DFT results

- BiTaTe$_4$ (Pmn2$_1$): PBEsol unit cell volume (Z = 2) 368.7 Å³
- Cd2SeTe (R3m): PET-OMat-S (machine-learned potential) unit cell volume (hexagonal axes) 396.8 Å³, number of formula units Z 3